Computed values

crystal; case; method; electron mobility from full matrix elements, along the best axis [cm²/(V s)]; electron mobility in the basal plane, where the crystal is tetragonal, trigonal or hexagonal [cm²/(V s)]; electron mobility along c, where the crystal is tetragonal, trigonal or hexagonal [cm²/(V s)]; weighted electron mobility, the mobility times the density-of-states mass to the power 3/2 [cm²/(V s)]; momentum relaxation time of electrons [fs]; size of the Seebeck coefficient with 10¹⁸ electrons per cm³, by that model [μV/K]
chalcopyrite SnBeP2; carriers: electrons; PBEsol, with HSE06's band energies; 440; 440; 56; 260; 61; 410